Calculated properties

Within r2SCAN, CeRhSb [F-43m] is found to have a conduction-band density-of-states effective mass of 35 m₀, an effective density of states for electrons at T = 300 K of 5.2e+21 cm⁻³, a CB1–CB2 separation of 0.06 eV, a hole effective mass mh* of 1.0 m₀, a mh* (DOS) of 3.7 m₀ and a valence band effective density of states Nv at 300 K of 1.8e+20 cm⁻³.
Within r2SCAN, CePaO4 [R-3m] is found to have a conduction-band effective mass of 4.90 m₀.
MnAgAuAl [F-43m] was studied in r2SCAN, where its DOS(EF) equals 0.35 per eV per atom.
InH3Br6 [R-3] was studied in r2SCAN+rVV10, where its Bader partial charge averaged over In sites equals 1.53 e, its Bader partial charge averaged over H sites equals 0.29 e and its Bader partial charge averaged over Br sites equals -0.40 e.
Within r2SCAN+rVV10 with HSE06 band edges, the Ir(110)/1L TiS3 contact (remark: the sheet didn't stay whole; this method failed a lab check: a barrier's change between two contacts, against spectra) is found to have a φBn of 0.222 eV and a φBp of 0.893 eV.
Antisite magnesium on the barium sublattice (MgBa) in norsethite BaMg(CO3)2 [R-3c] was studied in r2SCAN with HSE06 band edges (remark: further charges may be stable), where its number of unpaired electrons in the +1 charge state equals 1 and its number of unpaired electrons in the 0 charge state equals 0.00.
Within SOGGA11, CsIrSe2 [P63/mmc] is found to have a volume of 26 Å³/atom.
Ag2GeO3 [Cmc21] was studied in r2SCAN, where its maximum polar LO phonon wavenumber equals 808 cm-1.
Within HSE06, the P 2p3/2 core level of Sr3Cu3(PO4)4 [P21/c] is found to have a VBM-referenced binding energy (BE) of 130.21 eV.
Within PBEsol, AgCuAl2Te4 [I-42m] is found to have an elastic modulus C13 of 45.08 GPa, an elastic modulus C33 of 71.72 GPa, an elastic modulus C44 of 27.38 GPa, a Poisson's ratio (Voigt–Reuss–Hill average) of 0.332, an isotropic aggregate VP of 3.889 km/s and a S-wave velocity of the polycrystalline material of 1.949 km/s.
V6PdGe [Pm-3] was studied in r2SCAN, where its vanadium 3d density of states at the Fermi energy per eV per vanadium atom equals 1.30, its palladium 4d density of states at the Fermi energy per eV per palladium atom equals 0.45, its germanium 4s density of states at the Fermi energy per eV per germanium atom equals 0.021 and its germanium 4p density of states at the Fermi energy per eV per germanium atom equals 0.21.
Ca2LaYTe4 [P2/m] was studied in r2SCAN+rVV10, where its second-order elastic constant C46 equals 19.2 GPa.
Within HSE06 + SOC, n-type carriers in Cd2OS [Cmc21] is found to have a Seebeck coefficient at 300 K and a carrier concentration of 1e+18 cm⁻³ of -255 uV/K, a Seebeck coefficient at 300 K and a carrier concentration of 1e+19 cm⁻³ of -95 uV/K and a Seebeck coefficient at 300 K and a carrier concentration of 1e+20 cm⁻³ of -26 uV/K.
Within r2SCAN+DMFT at 600 K with J = 0.9 eV and a fixed double counting, TiW2Mn [F-43m] (j: 0.9, double counting: fixed, bands: r2scan, kelvin: 600) is found to have a DMFT magnetic-ion character of the band-edge states (lesser of the two edge values, 0 if there is no gap or a broad band defines it) of 0.00 %.
Pb7Sb2F20 [C2/m] was studied in r2SCAN, of the electrons alone, at long wavelengths, where its n_max − n_min equals 0.036 and its refractive index n equals 1.769.
Li2Ba3PaO6 [P-3m1] was studied in r2SCAN, where its Bader partial charge averaged over Li sites equals 0.87 e, its Bader partial charge averaged over Ba sites equals 1.38 e, its Bader partial charge averaged over Pa sites equals 2.80 e and its Bader partial charge averaged over O sites equals -1.44 e.
Rb2TcBr4Cl2 [I4/mmm] was studied in r2SCAN+rVV10, where its volume equals 30 Å³/atom.
Within r2SCAN+rVV10, Ba3Pt [Cmcm] is found to have a Bader partial charge averaged over Ba sites of 0.68 e and a Bader partial charge averaged over Pt sites of -2.04 e.
Interstitial Co in WO3 [P21/c] was studied in r2SCAN with HSE06 band edges (remark: further charges may be stable), where its number of unpaired electrons in the +4 charge state equals 1, its number of unpaired electrons in the +2 charge state equals 3, its number of unpaired electrons in the 0 charge state equals 1 and its number of unpaired electrons in the -1 charge state equals 4.
A (010)-oriented surface of Cu2GeTeS2 [Imm2] (outermost layer Cu, subsurface S) was studied in r2SCAN, where its out-of-plane displacement of outer copper atoms (positive away from the slab centre) equals -0.48 angstrom.
Within r2SCAN+rVV10, Pt3Sn(111) on LiCl(110) (rock salt structure) (remark: this method failed a lab check: a work of adhesion's change between two substrates) is found to have a separation work of 0.56 J/m2, a work of adhesion (lesser of the work of separation and twice the metal surface energy) of 0.56 J/m2 and an equilibrium wetting angle θeq of 132 °.
Within r2SCAN, BaCdO2 [Pnma] (temperature: 300 K) is found to have a lattice thermal conductivity of 3.6 W/m·K, a kL (no isotope scattering) of 3.7 W/m·K, a lattice contribution to the thermal conductivity with 100 nm grains of 2.7 W/m·K, a lattice contribution to the thermal diffusivity of 1.7 mm²/s, a constant-volume heat capacity of 2.20 MJ/(m³ K) and an anharmonic phonon linewidth as a percentage of phonon frequency (weighted by heat capacity) of 3.8.
LiCeUSe4 [Imma] was studied in r2SCAN+rVV10, where its average Bader volume per Li atom equals 4.5 Å^3, its average Bader volume per Ce atom equals 21.2 Å^3, its average Bader volume per U atom equals 20.9 Å^3 and its average Bader volume per Se atom equals 40.5 Å^3.
Within r2SCAN+rVV10, BaMgAgSb2 [I-4m2] is found to have a number of electrons in occupied 5p states per Sb atom of 4.5 and an antimony 5p band centre (filled states only, Fermi level at zero) of -2.38 eV.